When the zirconium tin germanide Zr5Sn3Ge in P6_3/mcm is calculated with DFT-r2SCAN, the CIELAB lightness L* is 75, the colour parameter a* is 3, the yellowness (b*) is 3 and the CIELAB chroma C* is 4.
We ran DFT-r2SCAN on La2Rh6Sb in C2/m and found that its CIELAB lightness L* is 80, its colour parameter a* is 3, its yellowness (b*) is 6 and its CIELAB chroma C* is 6.
We ran DFT-r2SCAN on the bismuth platinum oxide BiPt3O8 in P6_3mc and found that its CIELAB lightness L* is 53, its colour parameter a* is -3, its yellowness (b*) is -5 and its CIELAB chroma C* is 5.
When Zr3PSe3 in P21/m is calculated with DFT-r2SCAN, the CIELAB lightness L* is 68, the colour parameter a* is 0.00, the yellowness (b*) is 3 and the CIELAB chroma C* is 3.
We ran DFT-r2SCAN on the lanthanum palladium silver silicide La2Pd3AgSi4 in P-4m2 and found that its CIELAB lightness L* is 74, its colour parameter a* is 3, its yellowness (b*) is 3 and its CIELAB chroma C* is 4.
When PtZnAl4 in I41/amd is calculated with DFT-r2SCAN, the CIELAB lightness L* is 67, the colour parameter a* is 10, the yellowness (b*) is -13 and the CIELAB chroma C* is 17.
When YNi2GeP in I4mm is calculated with DFT-r2SCAN, the CIELAB lightness L* is 73, the colour parameter a* is -2, the yellowness (b*) is 6 and the CIELAB chroma C* is 6.
When the yttrium telluride Y5Te3 in P6_3/mcm is calculated with r²SCAN+rVV10, the CIELAB lightness L* is 75, the colour parameter a* is 1, the yellowness (b*) is 9 and the CIELAB chroma C* is 9.
When intermetallic Ag2Au2Zn7 in Imm2 is calculated with DFT-r2SCAN, the CIELAB lightness L* is 86, the colour parameter a* is 0.00, the yellowness (b*) is 0.00 and the CIELAB chroma C* is 1.
We ran r²SCAN+rVV10 on SrLa2SbN in P4/mmm and found that its CIELAB lightness L* is 46, its colour parameter a* is 17, its yellowness (b*) is -25 and its CIELAB chroma C* is 30.
When HfZr2AuN in P4/mmm is calculated with DFT-r2SCAN, the CIELAB lightness L* is 78, the colour parameter a* is 0.00, the yellowness (b*) is -3 and the CIELAB chroma C* is 3.
We ran DFT-r2SCAN on Ca2ZnSi in P21/m and found that its CIELAB lightness L* is 79, its colour parameter a* is -2, its yellowness (b*) is 9 and its CIELAB chroma C* is 9.
When intermetallic BaAg4Al6 in P-6m2 is calculated with DFT-r2SCAN, the CIELAB lightness L* is 84, the colour parameter a* is 3, the yellowness (b*) is 1 and the CIELAB chroma C* is 3.
We ran r²SCAN+rVV10 on La3GaBr3 in Pm-3m and found that its CIELAB lightness L* is 65, its colour parameter a* is 3, its yellowness (b*) is 4 and its CIELAB chroma C* is 5.
When the zirconium titanium zinc nitride ZrTi2ZnN in P4/mmm is calculated with DFT-r2SCAN, the CIELAB lightness L* is 77, the colour parameter a* is 1, the yellowness (b*) is -2 and the CIELAB chroma C* is 2.
When the lanthanum aluminum bromide La4Al5Br2 in Cmmm is calculated with DFT-r2SCAN, the CIELAB lightness L* is 73, the colour parameter a* is -3, the yellowness (b*) is 6 and the CIELAB chroma C* is 7.